## trigonal Cl$_{7}$Mo$_{3}$Se (P3m1, trigonal)
r2SCAN+U+rVV10 results
ρ$_{calc}$: 3.77 g/cm³

## SrCuAsF7 (P-1)
r2SCAN results
ρ$_{calc}$: 4.28 g/cm³
decomposition energy (negative if stable): 54 meV atom⁻¹
cohesion energy: 4.16 eV per atom

## Dy2Re2Si2B (C2/m)
r2SCAN results
ρ$_{calc}$: 10.45 g/cm³
DOS(E$_{F}$): 0.48 per eV per atom

## tetragonal Cu$_{2}$O$_{2}$Sr (I4$_{1}$/amd, tetragonal)
r2SCAN+U results
ρ$_{calc}$: 5.64 g/cm³
decomposition energy (negative if stable): -11 meV atom⁻¹
experiment: density 5.51 g/cm³ (single crystal, direct density measurement)

## triclinic As$_{6}$Br$_{2}$CaHg$_{3}$O$_{18}$ (P1, triclinic)
r2SCAN+rVV10 results
ρ$_{calc}$: 5.95 g/cm³
decomposition energy (negative if stable): 18 meV atom⁻¹
cohesion energy: 3.93 eV per atom

## monoclinic CsO$_{4}$PSr (P2$_{1}$/m, monoclinic)
r2SCAN results
ρ$_{calc}$: 4.04 g/cm³
decomposition energy (negative if stable): 7 meV atom⁻¹
cohesion energy: 5.31 eV per atom

## orthorhombic Co$_{5}$W (Cmmm, orthorhombic)
r2SCAN results
ρ$_{calc}$: 11.73 g/cm³
mean nearest-neighbour (NN) spacing: 2.464 Å
a: 3.521 Å
cell parameter along the b axis: 10.84 Å
lattice parameter c: 3.548 Å
average nearest-neighbor distance at the 12-coordinate Co site: 2.513 Å

## PbPdO2 (Imma)
r2SCAN+rVV10 results
ρ$_{calc}$: 9.61 g/cm³
cohesion energy: 4.28 eV per atom
DOS(E$_{F}$): 0.019 per eV per atom

## amorphous Ga52In39Sn9 oxide
r2SCAN+rVV10 results
remark: a learned potential made the glass
volumetric mass density: 6.020 g/cm³
modulus of elasticity in tension: 114.665 GPa
⟨CN_cation⟩: 5.093
bond length averaged over all bonds: 2.020 Å
energy of formation from the elements: -1.890 eV per atom

## a-As$_{42}$Se$_{35}$Te$_{23}$
r2SCAN+rVV10 results
remark: a learned potential made the glass
volumetric mass density: 4.828 g/cm³
modulus of elasticity in tension: 17.668 GPa
average coordination number: 2.450
bond length averaged over all bonds: 2.520 Å
energy of formation from the elements: 0.028 eV per atom

## rhombohedral AlHf$_{2}$PdPtSb (R3m, rhombohedral)
r2SCAN results
ρ$_{calc}$: 10.98 g/cm³
decomposition energy (negative if stable): -27 meV atom⁻¹
cohesion energy: 5.76 eV per atom

## tetragonal Ce$_{4}$NiSb$_{4}$ (I$\bar{4}$2m, tetragonal)
r2SCAN results
ρ$_{calc}$: 6.70 g/cm³
decomposition energy (negative if stable): 19 meV atom⁻¹
cohesion energy: 4.65 eV per atom
DOS(E$_{F}$): 0.49 per eV per atom

## rhombohedral CHf$_{2}$In$_{8}$ (R$\bar{3}$m, rhombohedral)
r2SCAN results
ρ$_{calc}$: 8.44 g/cm³
cohesion energy: 3.86 eV per atom
DOS(E$_{F}$): 0.38 per eV per atom

## CeNiSn2 (Cmcm)
r2SCAN results
ρ$_{calc}$: 7.84 g/cm³

## amorphous Zr94Al6 oxide
r2SCAN+rVV10 results
remark: a learned potential made the glass
density d: 5.40 g/cm³

## hexagonal Ga$_{2}$PtRhTi$_{2}$ (P$\bar{6}$m2, hexagonal)
r2SCAN results
ρ$_{calc}$: 9.86 g/cm³

## a-B$_{2}$O$_{3}$-MgO-Al$_{2}$O$_{3}$-SiO$_{2}$ (30.4 mol% MgO, 14.4 mol% Al$_{2}$O$_{3}$ and 9.6 mol% SiO$_{2}$, balance B$_{2}$O$_{3}$)
r2SCAN+rVV10 results
remark: a learned potential made the glass
volumetric mass density: 2.373 g/cm³
modulus of elasticity in tension: 61.632 GPa
⟨CN_cation⟩: 3.748
bond length averaged over all bonds: 1.651 Å
energy of formation from the elements: -2.757 eV per atom

## hexagonal AuRhSe$_{2}$ (P6$_{3}$/mmc, hexagonal)
r2SCAN results
ρ$_{calc}$: 8.640 g/cm³
mean nearest-neighbour (NN) spacing: 2.436 Å
a: 3.721 Å
lattice parameter c: 14.68 Å
average nearest-neighbor distance at the 4-coordinate Se site: 2.469 Å

## tetragonal Al$_{10}$NiPtTi$_{2}$ (I4/mmm, tetragonal)
r2SCAN results
ρ$_{calc}$: 4.655 g/cm³
mean nearest-neighbour (NN) spacing: 2.532 Å
a: 5.817 Å
lattice parameter c: 13.06 Å
mean bond length at the Ni site for 8-fold coordination: 2.420 Å
mean bond length at the Pt site for 8-fold coordination: 2.523 Å

## In6Se7 (P21/m)
r2SCAN results
ρ$_{calc}$: 6.01 g/cm³
decomposition energy (negative if stable): 40 meV atom⁻¹
cohesion energy: 3.11 eV per atom

## tetragonal La$_{4}$SrTe$_{5}$ (I4/mmm, tetragonal)
r2SCAN+rVV10 results
ρ$_{calc}$: 6.22 g/cm³
decomposition energy (negative if stable): 15 meV atom⁻¹
cohesion energy: 5.00 eV per atom
DOS(E$_{F}$): 0.61 per eV per atom

## amorphous Si68Al32 oxynitride with 68% N
r2SCAN+rVV10 results
remark: a learned potential made the glass
volumetric mass density: 2.925 g/cm³
modulus of elasticity in tension: 196.775 GPa
⟨CN_cation⟩: 4.075
bond length averaged over all bonds: 1.764 Å
energy of formation from the elements: -1.684 eV per atom

## NiIrO4 (Cmmm)
r2SCAN results
ρ$_{calc}$: 8.59 g/cm³
decomposition energy (negative if stable): 3 meV atom⁻¹
cohesion energy: 4.82 eV per atom
DOS(E$_{F}$): 0.26 per eV per atom

## triclinic OPtSn (P$\bar{1}$, triclinic)
r2SCAN+rVV10 results
ρ$_{calc}$: 11.93 g/cm³
decomposition energy (negative if stable): 85 meV atom⁻¹
cohesion energy: 5.28 eV per atom
DOS(E$_{F}$): 0.22 per eV per atom